Simulation summary

According to DFT-HSE06, GaAlB2N4 in R3m (+2% biaxial strain in the (0001) plane) has a calculated band gap of 4.2 eV. At the r2SCAN+rVV10 level, orthorhombic HfNi4As4 in Imm2 shows a calculated band gap of 0.0 eV. At the DFT-HSE06 level, monoclinic K2CeInBr8 in P2/m shows a calculated band gap of 3.4 eV. At the DFT-HSE06 level, tetragonal NbIrGa5 in P4/mmm (5 GPa) shows a calculated band gap of 0.0 eV.